{"compound": "Sr2ZrPt3Sb4", "space_group": "P-4m2, tetragonal", "system": "ε_biax = -2.4% in the (001) plane", "method": "LDA+SOC", "remark": "doubtful", "ΔE vs. the undeformed cell [meV/atom]": 8.344}
{"compound": "delafossite AgInO2", "space_group": "R-3m, rhombohedral", "system": "Li replacing In, substitution level 1/7", "method": "PBEsol", "substitutional energy [eV]": 2.0}
{"compound": "NiAs(10-10) (P63/mmc) on top of VN(100) (Fm-3m)", "method": "r²SCAN+rVV10", "W_sep [J/m2]": 1.11, "shortest interatomic distance across the interface [Å]": 2.55, "ΔΦ (NiAs relative to VN) [eV]": 1.33}
{"compound": "Nd(OH)2Cl", "space_group": "P21/m, monoclinic", "method": "r2SCAN", "Nd root mean square displacement (1D RMSD) at 0 K [Å]": 0.034, "O root mean square displacement (1D RMSD) at 0 K [Å]": 0.060, "H root mean square displacement (1D RMSD) at 0 K [Å]": 0.144, "Cl root mean square displacement (1D RMSD) at 0 K [Å]": 0.058}
{"compound": "LiTiRhPb", "space_group": "F-43m, cubic", "system": "under uniaxial strain of +1% in the [001] direction, other dimensions fixed", "method": "r2SCAN", "frequency of the lowest Γ-point optical mode (negative values denote imaginary frequencies) [cm-1]": 157.9, "average high-frequency dielectric constant": 21.40, "mean long-wavelength refractive index": 4.626}
{"compound": "Al4C3(0001) (R-3m) on top of Ge2Sb2Te5(0001) (P-3m1)", "method": "r²SCAN+rVV10", "W_sep [J/m2]": 0.394, "shortest interatomic distance across the interface [Å]": 3.20, "interface dipole potential step ΔV [eV]": -0.698}
{"compound": "MnCrF5", "space_group": "C2/c, monoclinic", "system": "neutral vacancy on the Mn sublattice, Mn-rich", "method": "r²SCAN+U", "change in total magnetization [Bohr magnetons]": -7}
{"compound": "PdRh2Te6", "space_group": "C2/m, monoclinic", "method": "r²SCAN+rVV10", "shear modulus [GPa]": 33.6, "Young's modulus E [GPa]": 88.6, "Poisson's ratio ν": 0.32, "calculated density [g/cm^3]": 8.15, "modulus of hydrostatic compression [GPa]": 77.0, "universal anisotropy index A^U": 0.69}
{"compound": "Sr2AuP", "space_group": "P21/m", "method": "r²SCAN with spin–orbit coupling", "remark": "The undoped crystal's own electrons and holes change the coefficient by 10 μV/K or more up to 10¹⁹ per cm³ at 900 K, and the second set's often at heavier doping and lower temperature too. Those values hang on the gap, and on giving electrons and holes the same relaxation time. r2SCAN usually makes a gap too narrow. HSE06 gives these bands a gap of 1.18 eV", "undoped Seebeck coefficient at 600 K [uV/K]": -424, "undoped Seebeck coefficient at 900 K [uV/K]": -294}
{"compound": "YBO2Te", "space_group": "Cmc21, orthorhombic", "method": "HSE06", "calculated smallest valence-to-conduction band separation at the same k-point [eV]": 2.70, "calculated Eg^SOC [eV]": 1.98, "calculated minimum vertical band gap in the presence of SOC [eV]": 2.62}
{"compound": "PbPaWO6", "space_group": "P-31c, trigonal", "method": "r²SCAN shifted to the HSE06 gap", "RI at 589 nm (polarization ⊥ c)": 3.40, "refractive index along the c axis at 589 nm": 2.09}
{"compound": "ordered Cd0.5Zn0.5Te", "space_group": "P3m1, trigonal", "system": "Te antisite on the Cd site", "method": "HSE06", "(2+/+) charge transition level above the VBM [eV]": 0.16, "(2+/+) charge transition level below the CBM [eV]": 1.53, "(+/0) charge transition level above the VBM [eV]": 0.42, "(+/0) charge transition level below the CBM [eV]": 1.26, "(0/2-) charge transition level above the VBM [eV]": 1.23, "(0/2-) charge transition level below the CBM [eV]": 0.46}